Simulation summary

SCAN run on Hf2CS MAX phase finished: theoretical energy gap = 0.0 eV
HSE03 run on Cd2Hg2Te3S (space group P1), -3% uniaxial strain along [001] finished: theoretical energy gap = 0.5 eV
TPSSh run on trigonal HgZn3Se2Te2 (space group P3m1), -1.5% uniaxial strain along [11-20] finished: theoretical energy gap = 0.3 eV
DFT-HSE06 run on orthorhombic Ta4Pd5Au (space group Cmmm) finished: theoretical energy gap = 0.0 eV